In3Ga2AsSb4 (space group Imm2), (100) slab, 6.7 Å film
functional: r²SCAN+D4
surface ionization energy: 4.72 eV

Sr4CaO5 (space group C2/m), (31-2) surface
functional: r²SCAN
surface ionization energy: 3.79 eV

Bi2ZnO4 (space group P4/ncc), (100) slab
functional: r²SCAN
surface ionization energy: 6.37 eV

B-type Gd2Si2O7, (001) slab, outermost layer O, subsurface 2 O, from the bulk band edges
functional: r²SCAN
surface ionization energy: 7.54 eV